Calculated properties

Task: estimate the PBEsol+DMFT result for RhCo6Pt [#123].
Answer: Sommerfeld coefficient 95.92 mJ/(mol K²)

Task: estimate the DFT (r2SCAN) result for Pr2Sc3Si4 [#62].
Answer: formation energy relative to the convex hull 0.0 meV per atom, total density of states (TDOS) at EF 0.79 per eV per atom, bare Sommerfeld coefficient 16.83 mJ/(mol K²) and ρ_calc 4.50 g/cm3

Q: What does PBEsol+DMFT give for Zr2V2CN3 [#65]?
A: The Sommerfeld coefficient is 16.024 mJ/(mol K²).

Q: What does r2SCAN+rVV10 give for ZrSnO3 [#148]?
A: The vibrational contribution to the entropy at 50 K is 11.5 J/(mol K), the vibrational contribution to the entropy at 100 K is 33.0 J/(mol K), the vibrational contribution to the entropy at 200 K is 77.0 J/(mol K), the vibrational contribution to the entropy at 298 K is 114.0 J/(mol K), the vibrational contribution to the entropy at 600 K is 191.0 J/(mol K) and the vibrational contribution to the entropy at 1000 K is 252.5 J/(mol K).

Q: What does DFT (r2SCAN) give for HfFe4Pd [#216]?
A: The formation energy relative to the convex hull is 110 meV per atom, the energy of cohesion is 5.03 eV atom⁻¹, the total density of states (TDOS) at EF is 0.87 per eV per atom, the bare Sommerfeld coefficient is 12.24 mJ/(mol K²), the ρ_calc is 10.29 g/cm3 and the ΔHf (incl. SOC) is -0.176 eV atom⁻¹.

Q: What does DFT (r2SCAN) give for Na2Cu(OH)4 [Pna21]?
A: The vibrational contribution to the entropy at 50 K is 12 J/(mol K), the vibrational contribution to the entropy at 100 K is 47 J/(mol K), the vibrational contribution to the entropy at 200 K is 124 J/(mol K), the vibrational contribution to the entropy at 298 K is 188 J/(mol K), the vibrational contribution to the entropy at 600 K is 329 J/(mol K) and the vibrational contribution to the entropy at 1000 K is 446 J/(mol K).

Task: estimate the DFT (r2SCAN) result for Y2CoNiB2N2 [P-4m2].
Answer: formation energy relative to the convex hull 0.0 meV per atom, energy of cohesion 6.13 eV atom⁻¹, total density of states (TDOS) at EF 0.38 per eV per atom, bare Sommerfeld coefficient 7.12 mJ/(mol K²) and ρ_calc 6.37 g/cm3

Task: estimate the PBEsol+DMFT result for V3S2 [#139] (on the lattice of Ta3S2).
Answer: Sommerfeld coefficient 16.385 mJ/(mol K²)

Q: What does r2SCAN+rVV10 give for Sr3Ga2Sb4 [#15]?
A: The vibrational contribution to the entropy at 50 K is 67.5 J/(mol K), the vibrational contribution to the entropy at 100 K is 169.2 J/(mol K), the vibrational contribution to the entropy at 200 K is 306.0 J/(mol K), the vibrational contribution to the entropy at 298 K is 392.4 J/(mol K), the vibrational contribution to the entropy at 600 K is 546.3 J/(mol K) and the vibrational contribution to the entropy at 1000 K is 660.6 J/(mol K).

Task: estimate the DFT (r2SCAN) result for YIrPdGe2 [I-4m2].
Answer: formation energy relative to the convex hull 68 meV per atom, energy of cohesion 5.40 eV atom⁻¹, total density of states (TDOS) at EF 0.49 per eV per atom, bare Sommerfeld coefficient 5.75 mJ/(mol K²), ρ_calc 9.92 g/cm3 and ΔHf (incl. SOC) -0.770 eV atom⁻¹

Q: What does PBEsol+DMFT give for CaLaNi2Pb2 [P-3m1]?
A: The Sommerfeld coefficient is 16.050 mJ/(mol K²).

Q: What does DFT (r2SCAN) give for Ti2Ni2In [#127]?
A: The formation energy relative to the convex hull is 0.0 meV per atom, the energy of cohesion is 4.65 eV atom⁻¹, the total density of states (TDOS) at EF is 0.53 per eV per atom, the bare Sommerfeld coefficient is 6.20 mJ/(mol K²) and the ρ_calc is 7.39 g/cm3.

Task: estimate the DFT (r2SCAN) result for Y3Zn3Ge [#44].
Answer: formation energy relative to the convex hull 98 meV per atom, energy of cohesion 3.49 eV atom⁻¹, total density of states (TDOS) at EF 0.63 per eV per atom, bare Sommerfeld coefficient 10.36 mJ/(mol K²) and ρ_calc 5.70 g/cm3

Task: estimate the DFT (r2SCAN) result for Sc5As4Te [#71].
Answer: heat capacity at constant volume (50 K) 58 J/(mol K), heat capacity at constant volume (100 K) 151 J/(mol K), heat capacity at constant volume (200 K) 217 J/(mol K), heat capacity at constant volume (298 K) 234 J/(mol K), heat capacity at constant volume (600 K) 245 J/(mol K) and heat capacity at constant volume (1000 K) 248 J/(mol K)

Task: estimate the PET-OMAD, anharmonic (SCPH), at 300 K, on a structure that the potential relaxed and DFT didn't result for AgPN2 [#122] (temperature: 300).
Answer: volume at room temperature from SCPH with a machine-learned potential 11.03 Å^3/atom and lattice vibrational entropy at room temperature (SCPH, ML force field) 75.2 J/(mol K)

Task: estimate the PBEsol+DMFT result for Rh4AuIn3 [#123].
Answer: Sommerfeld coefficient 10.712 mJ/(mol K²)

Q: What does PBEsol+DMFT give for NbWO4 [#6]?
A: The Sommerfeld coefficient is 3.690 mJ/(mol K²).

Q: What does r2SCAN+rVV10 give for BaRhBiSb [#63]?
A: The formation energy relative to the convex hull is 5 meV per atom, the energy of cohesion is 4.17 eV atom⁻¹, the total density of states (TDOS) at EF is 0.36 per eV per atom, the bare Sommerfeld coefficient is 3.36 mJ/(mol K²), the ρ_calc is 8.41 g/cm3 and the ΔHf (incl. SOC) is -0.816 eV atom⁻¹.

Q: What does DFT (r2SCAN) give for Sc5Pd4Zn [#123]?
A: The formation energy relative to the convex hull is 3 meV per atom, the energy of cohesion is 4.61 eV atom⁻¹, the total density of states (TDOS) at EF is 0.70 per eV per atom, the bare Sommerfeld coefficient is 16.6 mJ/(mol K²) and the ρ_calc is 6.61 g/cm3.

Q: What does DFT (r2SCAN) give for YMg3Al8 [#156]?
A: The formation energy relative to the convex hull is 5 meV per atom, the energy of cohesion is 3.33 eV atom⁻¹, the total density of states (TDOS) at EF is 0.31 per eV per atom, the bare Sommerfeld coefficient is 8.6 mJ/(mol K²) and the ρ_calc is 2.78 g/cm3.

Task: estimate the DFT (r2SCAN) result for Sc6NbAl5 [#71].
Answer: formation energy relative to the convex hull 27 meV per atom, energy of cohesion 4.44 eV atom⁻¹, total density of states (TDOS) at EF 0.58 per eV per atom, bare Sommerfeld coefficient 16.3 mJ/(mol K²) and ρ_calc 3.51 g/cm3

Task: estimate the r2SCAN, quasi-harmonic to first order, at constant pressure, with the electrons' part, if any result for stannite Cu2HgSnTe4.
Answer: r2SCAN isobaric heat capacity at room temperature 196.8 J/(mol K)

Q: What does PBEsol+DMFT give for TiWCo9Cu [#160]?
A: The Sommerfeld coefficient is 108.34 mJ/(mol K²).

Q: What does r2SCAN+U give for Tl2FeTiO6 [#146]?
A: The formation energy relative to the convex hull is 128 meV per atom, the total density of states (TDOS) at EF is 0.14 per eV per atom, the bare Sommerfeld coefficient is 3.2 mJ/(mol K²), the ρ_calc is 8.47 g/cm3 and the ΔHf (incl. SOC) is -1.662 eV atom⁻¹.

Q: What does PBEsol+DMFT give for Ni3SbSn2 [#191]?
A: The Sommerfeld coefficient is 10.248 mJ/(mol K²).

Task: estimate the r2SCAN+rVV10 result for RbAg2IrBr8 [#2].
Answer: formation energy relative to the convex hull 47 meV per atom, energy of cohesion 2.81 eV atom⁻¹, total density of states (TDOS) at EF 0.64 per eV per atom, bare Sommerfeld coefficient 18.0 mJ/(mol K²), ρ_calc 5.45 g/cm3 and ΔHf (incl. SOC) -0.601 eV atom⁻¹

Q: What does DFT (r2SCAN) give for Ca2CuZn2As3 [#194]?
A: The heat capacity at constant volume (50 K) is 61.6 J/(mol K), the heat capacity at constant volume (100 K) is 134.4 J/(mol K), the heat capacity at constant volume (200 K) is 179.2 J/(mol K), the heat capacity at constant volume (298 K) is 189.6 J/(mol K), the heat capacity at constant volume (600 K) is 196.8 J/(mol K) and the heat capacity at constant volume (1000 K) is 198.4 J/(mol K).

Task: estimate the PBEsol+DMFT result for Hf2V2N3 [#44].
Answer: Sommerfeld coefficient 18.886 mJ/(mol K²)

Task: estimate the DFT (r2SCAN) result for SrCa2 [#139].
Answer: formation energy relative to the convex hull 22 meV per atom, total density of states (TDOS) at EF 1.33 per eV per atom, bare Sommerfeld coefficient 9.36 mJ/(mol K²) and ρ_calc 1.96 g/cm3

Task: estimate the first-order quasi-harmonic phonons in HSE06 (with r2SCAN's k-mesh correction) result for NaNb3O8 [#14].
Answer: orientationally averaged CLTE at room temperature calculated with HSE06 8.9 ppm/K, linear expansion coefficient α averaged over 300–1000 K with the HSE06 hybrid functional 10.0 ppm/K, mode-averaged Gruneisen parameter ⟨γ⟩ from HSE06 at room temperature 0.98, HSE06 thermal pressure coefficient at room temperature 2.48 MPa/K, Reuss bulk modulus BR at room temperature (HSE06) 89.3 GPa and constant-pressure heat capacity Cp at room temperature (HSE06) 228 J/(mol K)

Task: estimate the PBEsol+DMFT result for Ni2AgGa [I4/mmm].
Answer: Sommerfeld coefficient 4.472 mJ/(mol K²)

Task: estimate the r2SCAN, quasi-harmonic to first order, at constant pressure, with the electrons' part, if any result for ZrMnGe [#189].
Answer: r2SCAN isobaric heat capacity at room temperature 71.7 J/(mol K)